First-principles data

## EuNiH3 (space group Pm-3m)
r²SCAN results
number of electrons in occupied 1s states per H atom: 1.1
H 1s-band center vs. E_F (occupied states): -5.97 eV

## IrPtGe (space group F-43m)
r²SCAN results
number of electrons in occupied 4p states per Ge atom: 2.8
Ge 4p-band center vs. E_F (occupied states): -5.06 eV

## ThVN3 (space group P1)
r²SCAN results
number of electrons in occupied 6d states per Th atom: 1.5
occupied Th 6d band centre relative to the VBM: -3.29 eV
number of electrons in occupied 5f states per Th atom: 0.7
occupied Th 5f band centre relative to the VBM: -1.95 eV
number of electrons in occupied 3d states per V atom: 3.1
occupied V 3d band centre relative to the VBM: -3.30 eV

## Ag3Au6Al (space group P2_1/m)
r²SCAN results
number of electrons in occupied 4d states per Ag atom: 9.9
Ag 4d-band center vs. E_F (occupied states): -4.59 eV
number of electrons in occupied 5d states per Au atom: 9.7
Au 5d-band center vs. E_F (occupied states): -4.70 eV
number of electrons in occupied 3p states per Al atom: 2.5
Al 3p-band center vs. E_F (occupied states): -4.74 eV

## Sc8CP3Se3 (space group R-3m)
r²SCAN results
number of electrons in occupied 4p states per Se atom: 4.8
Se 4p-band center vs. E_F (occupied states): -4.66 eV

## C7H6BrNO (space group P2_12_12_1)
r2SCAN+rVV10 results
number of electrons in occupied 2p states per C atom: 2.8
occupied C 2p band centre relative to the VBM: -4.92 eV
number of electrons in occupied 1s states per H atom: 0.6
occupied H 1s band centre relative to the VBM: -6.18 eV
number of electrons in occupied 2p states per O atom: 4.5
occupied O 2p band centre relative to the VBM: -4.47 eV

## Ta2VRu5 (space group Pbam)
r²SCAN results
number of electrons in occupied 5d states per Ta atom: 3.8
Ta 5d-band center vs. E_F (occupied states): -3.34 eV
number of electrons in occupied 3d states per V atom: 3.7
V 3d-band center vs. E_F (occupied states): -2.65 eV
number of electrons in occupied 4d states per Ru atom: 7.3
Ru 4d-band center vs. E_F (occupied states): -2.95 eV

## Mn6AlP4 (space group P-6m2)
r²SCAN results
number of electrons in occupied 3d states per Mn atom: 5.9
Mn 3d-band center vs. E_F (occupied states): -2.57 eV
number of electrons in occupied 3p states per Al atom: 2.0
number of electrons in occupied 3p states per P atom: 3.8
P 3p-band center vs. E_F (occupied states): -5.13 eV

## SrBiRhO6 (space group P-31c)
r²SCAN results
number of electrons in occupied 6s states per Bi atom: 1.1
Bi 6s-band center vs. E_F (occupied states): -9.22 eV
number of electrons in occupied 6p states per Bi atom: 1.1
Bi 6p-band center vs. E_F (occupied states): -4.62 eV
number of electrons in occupied 4d states per Rh atom: 6.6
Rh 4d-band center vs. E_F (occupied states): -4.38 eV

## Ti4RhZn (space group P4/mmm)
r²SCAN results
number of electrons in occupied 3d states per Ti atom: 3.0
Ti 3d-band center vs. E_F (occupied states): -1.48 eV
number of electrons in occupied 4d states per Rh atom: 8.3
Rh 4d-band center vs. E_F (occupied states): -3.46 eV
number of electrons in occupied 3d states per Zn atom: 9.9
Zn 3d-band center vs. E_F (occupied states): -7.25 eV

## vacancy-ordered double perovskite cesium hexaiodotellurate(IV)
r2SCAN+rVV10 results
number of electrons in occupied 5p states per Cs atom: 6.0
occupied Cs 5p band centre relative to the VBM: -7.39 eV
number of electrons in occupied 5s states per Te atom: 2.0
occupied Te 5s band centre relative to the VBM: -11.28 eV
number of electrons in occupied 5p states per Te atom: 3.2
number of electrons in occupied 5p states per I atom: 5.4

## VFe2Pd5 (space group Pbam)
r²SCAN results
number of electrons in occupied 3d states per V atom: 3.8
V 3d-band center vs. E_F (occupied states): -1.99 eV
number of electrons in occupied 3d states per Fe atom: 6.4
Fe 3d-band center vs. E_F (occupied states): -3.79 eV
number of electrons in occupied 4d states per Pd atom: 9.3
Pd 4d-band center vs. E_F (occupied states): -3.36 eV

## BaAu6Ge2 (space group P4/mmm)
r²SCAN results
number of electrons in occupied 4p states per Ge atom: 3.2
Ge 4p-band center vs. E_F (occupied states): -3.48 eV

## Cs3BiSb2O6 (space group P-3m1)
r²SCAN results
number of electrons in occupied 5p states per Cs atom: 5.9
occupied Cs 5p band centre relative to the VBM: -7.96 eV
number of electrons in occupied 6s states per Bi atom: 1.8
occupied Bi 6s band centre relative to the VBM: -8.86 eV
number of electrons in occupied 6p states per Bi atom: 1.3
occupied Bi 6p band centre relative to the VBM: -4.71 eV

## SmCoSb3 (space group Pbcm)
r²SCAN results
number of electrons in occupied 5d states per Sm atom: 2.3
Sm 5d-band center vs. E_F (occupied states): -2.75 eV
number of electrons in occupied 3d states per Co atom: 8.1
Co 3d-band center vs. E_F (occupied states): -1.69 eV
number of electrons in occupied 5s states per Sb atom: 1.6
Sb 5s-band center vs. E_F (occupied states): -9.60 eV

## K2NaAlP2 (space group Ibam)
r2SCAN+rVV10 results
number of electrons in occupied 3p states per K atom: 6.0
occupied K 3p band centre relative to the VBM: -14.53 eV
number of electrons in occupied 3p states per Al atom: 1.9
number of electrons in occupied 3p states per P atom: 4.5
occupied P 3p band centre relative to the VBM: -1.49 eV

## Pt5GaSn (space group P4/mmm)
r²SCAN results
number of electrons in occupied 5d states per Pt atom: 9.0
Pt 5d-band center vs. E_F (occupied states): -3.01 eV
number of electrons in occupied 4s states per Ga atom: 1.2
Ga 4s-band center vs. E_F (occupied states): -7.45 eV
number of electrons in occupied 4p states per Ga atom: 2.4
Ga 4p-band center vs. E_F (occupied states): -3.74 eV

## C10H7O5W (space group P-1)
r2SCAN+rVV10 results
number of electrons in occupied 2p states per O atom: 4.4
occupied O 2p band centre relative to the VBM: -5.27 eV

## Mg2InGe (space group P2_1/m)
r²SCAN results
number of electrons in occupied 4p states per Ge atom: 3.8
Ge 4p-band center vs. E_F (occupied states): -2.90 eV

## Sr3AuZn3 (space group C2/m)
r²SCAN results
number of electrons in occupied 5d states per Au atom: 9.8
Au 5d-band center vs. E_F (occupied states): -4.78 eV
number of electrons in occupied 3d states per Zn atom: 10
Zn 3d-band center vs. E_F (occupied states): -7.41 eV

## Au3Ge2Sb2 (space group P-1)
r²SCAN results
number of electrons in occupied 5d states per Au atom: 9.6
Au 5d-band center vs. E_F (occupied states): -4.96 eV
number of electrons in occupied 4s states per Ge atom: 1.8
Ge 4s-band center vs. E_F (occupied states): -8.14 eV
number of electrons in occupied 4p states per Ge atom: 2.6
Ge 4p-band center vs. E_F (occupied states): -3.66 eV

## C15H19ClN2OS (space group P-1)
r2SCAN+rVV10 results
number of electrons in occupied 2p states per N atom: 3.4
occupied N 2p band centre relative to the VBM: -5.65 eV
number of electrons in occupied 3p states per S atom: 4.4
occupied S 3p band centre relative to the VBM: -1.15 eV
number of electrons in occupied 3p states per Cl atom: 5.1
occupied Cl 3p band centre relative to the VBM: -3.62 eV

## C12H8N2O4Pd (space group P2_1/c)
r2SCAN+rVV10 results
number of electrons in occupied 2p states per C atom: 2.6
occupied C 2p band centre relative to the VBM: -5.52 eV
number of electrons in occupied 2p states per O atom: 4.7
occupied O 2p band centre relative to the VBM: -3.65 eV

## La2Rh3PdSb4 (space group P-4m2)
r²SCAN results
number of electrons in occupied 5d states per La atom: 2.1
La 5d-band center vs. E_F (occupied states): -2.41 eV
number of electrons in occupied 4f states per La atom: 0.2
La 4f-band center vs. E_F (occupied states): -1.72 eV
number of electrons in occupied 4d states per Rh atom: 8.5
Rh 4d-band center vs. E_F (occupied states): -2.63 eV

## Y2CoSn3 (space group Cm)
r²SCAN results
number of electrons in occupied 5p states per Sn atom: 2.8
Sn 5p-band center vs. E_F (occupied states): -2.88 eV

## Ti8Ni3Ag (space group P4/mmm)
r²SCAN results
number of electrons in occupied 3d states per Ti atom: 3.0
Ti 3d-band center vs. E_F (occupied states): -1.53 eV
number of electrons in occupied 3d states per Ni atom: 8.8
Ni 3d-band center vs. E_F (occupied states): -2.55 eV
number of electrons in occupied 4d states per Ag atom: 9.7
Ag 4d-band center vs. E_F (occupied states): -5.38 eV

## ScCoSn (space group Cmcm)
r²SCAN results
number of electrons in occupied 3d states per Sc atom: 2.0
Sc 3d-band center vs. E_F (occupied states): -1.91 eV
number of electrons in occupied 3d states per Co atom: 7.9
Co 3d-band center vs. E_F (occupied states): -1.82 eV
number of electrons in occupied 5s states per Sn atom: 1.4
Sn 5s-band center vs. E_F (occupied states): -8.00 eV

## TaMnAl (space group R-3m)
r²SCAN results
number of electrons in occupied 5d states per Ta atom: 4.1
Ta 5d-band center vs. E_F (occupied states): -2.15 eV
number of electrons in occupied 3d states per Mn atom: 5.7
Mn 3d-band center vs. E_F (occupied states): -2.70 eV
number of electrons in occupied 3p states per Al atom: 2.4
Al 3p-band center vs. E_F (occupied states): -4.01 eV

## Cr2SiB2 (space group Cmmm)
r²SCAN results
number of electrons in occupied 3d states per Cr atom: 5.4
Cr 3d-band center vs. E_F (occupied states): -2.70 eV
number of electrons in occupied 3p states per Si atom: 2.5
Si 3p-band center vs. E_F (occupied states): -5.65 eV
number of electrons in occupied 2p states per B atom: 2.6
B 2p-band center vs. E_F (occupied states): -6.16 eV

## FrYSe4 (space group P4/nbm)
r2SCAN+rVV10 results
number of electrons in occupied 4d states per Y atom: 1.8
number of electrons in occupied 4p states per Se atom: 4.5
occupied Se 4p band centre relative to the VBM: -3.19 eV

## Ba2ZnSn2 (space group C2/m)
r²SCAN results
number of electrons in occupied 5p states per Ba atom: 6.0
Ba 5p-band center vs. E_F (occupied states): -14.25 eV
number of electrons in occupied 3d states per Zn atom: 10
Zn 3d-band center vs. E_F (occupied states): -7.56 eV
number of electrons in occupied 5s states per Sn atom: 1.7
Sn 5s-band center vs. E_F (occupied states): -7.25 eV

## C19H14F3N3 (space group P-1)
r2SCAN+rVV10 results
number of electrons in occupied 2p states per F atom: 5.1
occupied F 2p band centre relative to the VBM: -6.69 eV